{"formula": "In7AlP8", "sg": "F-43m, no. 216", "xc": "r²SCAN", "Fröhlich-model mass m* of valence-band holes [m0]": 0.55, "Fröhlich effective mass for electrons [m0]": 0.11}